HfAlBO5 (space group No. 19) was studied in r²SCAN, where its unit cell volume (Z = 4) equals 323.8 Å³ and its volume per atom equals 10.12 Å³.
Within rVV10, Ge3S5Te (space group No. 157) is found to have a unit cell volume of 198.3 Å³ and a number of atoms in the cell of 9.